DFT results

We ran r²SCAN on Ca2NiIrSb2 (space group Ibam, #72) and found that its sizes of spin moments (with spin-orbit coupling, Ni) is 0.43 μB and its sizes of spin moments (with spin-orbit coupling, Ir) is 0.16 μB.

We ran r²SCAN+U on Ni3OF5 (space group P21, #4) and found that its largest spin moment within a sphere is 1.79 μB, its mean spin splitting in the top 1 eV of filled states is 0.033 eV, its mean spin splitting in the bottom 1 eV of empty states is 0.006 eV and its best other order less best altermagnet is 0.3 meV per magnetic atom.

We ran r²SCAN+rVV10 on niobium disulfide (space group P-6m2, #187) and found that its volume is 19.6 Å³/atom.

When a Mg atom occupying a La lattice site (Mg_{La}) in perovskite lanthanum scandate (at the allowed chemical potentials that minimize its formation energy) is calculated with r²SCAN with HSE06 band edges, the formation energy with Fermi level at valence band top (charge +1) is 2.32 eV, the formation energy with Fermi level at valence band top (charge 0) is 2.67 eV and the formation energy with Fermi level at valence band top (charge -1) is 3.43 eV.

When Mg2WPt9 (space group P4/mmm) is calculated with r²SCAN, the density is 18.11 g/cm³, the energy above competing phases is -5 meV/atom, the cohesive energy is 5.74 eV/atom and the states at Fermi level is 0.60 per eV per atom.

When CaYAl (space group P63/mmc, #194) is calculated with r²SCAN, the plasma frequency is 1.60 eV, the rms Fermi velocity is 3.54 ×10⁵ m/s, the resistivity times mean free path is 73.2 ×10⁻¹⁶ Ω m², the lowest plasma frequency is 1.41 eV, the highest plasma frequency is 1.93 eV and the resistivity times mean free path along best axis is 51.3 ×10⁻¹⁶ Ω m².

We ran r²SCAN on YMgCu (space group C2/m, #12) and found that its states at the Fermi level is 0.71 per eV per atom.

When the Ba 3d5/2 level in BaPdSn3 (space group I4mm, #107) is calculated with HSE06, the binding energy from the Fermi level is 776.01 eV.